Simulation summary

anatase TiO2, Nb substitutional on Ti adjacent to a Mg substitutional on Ti (NbTi–MgTi); r2SCAN meta-GGA; metastable E(0/1-) - E_VBM 0.19 eV
KSrAsCl6 [#149]; r2SCAN+rVV10 shifted to the HSE06 gap; RI (long-wavelength limit) 1.84; ion-clamped dielectric constant 3.39; real part of the complex refractive index at 589 nm 1.90; optical anisotropy Δn in the long-wavelength limit 0.021; birefringence value (Δn) at λ = 589 nm 0.024; Vd 19